Within r²SCAN, orthorhombic NiCuAu2 [Cmmm] (remark: metallic, and in good metals electrons carry most of the heat) is found to have a bulk over shear modulus of 3.83, a longitudinal sound speed of 3.87 km/s, a transverse sound speed of 1.70 km/s, a mean sound speed of 1.92 km/s, a Debye temperature of 236 K and a minimum lattice thermal conductivity of 0.69 W/(m K).